{"compound": "NiCuSn intermetallic", "space_group": "No. 156", "method": "GGA-PBEsol", "bulk modulus [GPa]": 111}
{"compound": "Rb3Mg2HgBi3 intermetallic", "space_group": "No. 67", "method": "r²SCAN+rVV10", "bulk modulus [GPa]": 20}